DFT results

Formula; Space group; Case; Functional; Result
Al3CuPd4 (110); P4/mmm, no. 123; 6.4 Å thin film; PBEsol; computed band gap 0.00 eV
ordered Mg0.25Cd0.25Zn0.5Se; I-42m, no. 121; evaluated at temperature T = 300 K; r2SCAN+rVV10; "cubic force at classical thermal amplitudes (% of harmonic) 22; percent of heat-carrying phonon scattering due to four-phonon processes 17; 100 × κC/(κP + κC) 2"